Calculated properties

- Mn2CoSn (space group F-43m), +2.4% uniaxial strain along [111], other dimensions held: HSE03 N(E) within ~0.2 eV of E_F 0.646 states/eV per atom, spin polarization near E_F -61.55 %, maximum spin magnetic moment on a single atom 4.084 μ_B, strain-induced change in total energy 3.898 meV/atom, uniaxial stress σ (positive in tension) 1.842 GPa
- InY2N (space group P63/mmc): r2SCAN N(E) within ~0.2 eV of E_F 0.520 states/eV per atom
- BaSrPdGa (space group R3m), at 6 GPa: r²SCAN+rVV10 N(E) within ~0.2 eV of E_F 0.691 states/eV per atom, mean magnitude of the group velocity on the Fermi surface 3.529 10⁵ m/s
- Ta2GaC MAX phase (space group P63/mmc), -1.2% uniaxial strain along [1-100]: r2SCAN N(E) within ~0.2 eV of E_F 0.349 states/eV per atom, strain-induced change in total energy 1.587 meV/atom, uniaxial stress σ (positive in tension) -3.165 GPa
- ZnV8 (space group I4/mmm), +0.5% uniaxial strain along [100]: BEEF-vdW (remark: doubtful: the average over energy may be far from the value at the Fermi level itself, and can even change the other way) N(E) within ~0.2 eV of E_F 1.269 states/eV per atom
- InLuY2Mg2 (space group P-3m1), +0.75% biaxial strain in the (0001) plane: BLYP N(E) within ~0.2 eV of E_F 0.863 states/eV per atom, strain-induced change in total energy 1.054 meV/atom, direction-averaged in-plane stress σ_ip (positive for tension) 0.837 GPa
- AlTa (space group Cmmm): r2SCAN N(E) within ~0.2 eV of E_F 0.353 states/eV per atom, mean magnitude of the group velocity on the Fermi surface 6.100 10⁵ m/s, free-carrier plasma energy averaged over all directions 5.310 eV, direction-averaged ρλ 13.60 10⁻¹⁶ Ω m²
- AlB2-type hafnium diboride (space group P6/mmm), +1.5% uniaxial strain along [11-20]: HSE06 N(E) within ~0.2 eV of E_F 0.089 states/eV per atom, strain-induced change in total energy 4.044 meV/atom, uniaxial stress σ (positive in tension) 8.783 GPa
- NiAgYB2C (space group I-4m2): HSE12s N(E) within ~0.2 eV of E_F 0.351 states/eV per atom
- Co3BSn (space group Pm-3m), +0.75% shear strain between [001] and [110]: LAK N(E) within ~0.2 eV of E_F 0.745 states/eV per atom, strain-induced change in total energy 0.121 meV/atom, shear stress 0.455 GPa
- Sc2PN (space group P4/mmm), at 4.5 GPa: r2SCAN N(E) within ~0.2 eV of E_F 0.061 states/eV per atom
- PtVGe (space group P21/m): PBEsol N(E) within ~0.2 eV of E_F 0.520 states/eV per atom, Hill shear modulus 78.24 GPa, Young's modulus (Voigt–Reuss–Hill average) 208.3 GPa, Poisson's ratio from the Hill-averaged bulk and shear moduli 0.331, longitudinal sound velocity v_l (polycrystalline) 5.004 km/s, speed of sound (shear waves, polycrystal) 2.513 km/s
- Pd3Cr (space group I4/mmm), -2.4% biaxial strain in the (001) plane, other dimensions held: r2SCAN N(E) within ~0.2 eV of E_F 1.165 states/eV per atom, spin polarization near E_F 65.50 %, maximum spin magnetic moment on a single atom 3.425 μ_B
- RuMn7 (space group I4/mmm): PBEsol N(E) within ~0.2 eV of E_F 1.291 states/eV per atom, spin polarization near E_F -2.10 %, maximum spin magnetic moment on a single atom 2.002 μ_B
- BiAu (space group P63/mmc): HSE06 N(E) within ~0.2 eV of E_F 0.335 states/eV per atom, mean magnitude of the group velocity on the Fermi surface 10.98 10⁵ m/s
- Sb3AlN3P (space group P3m1), on the lattice of In3AlN3P: HSE12 N(E) within ~0.2 eV of E_F 0.233 states/eV per atom